Simulation summary

r2SCAN+rVV10 gives CsEuTaS4 in P21/m a V/N of 30.1 Å3/atom.
HSEsol gives BaLaHfIrS6 in P21 a V/N of 21.4 Å3/atom.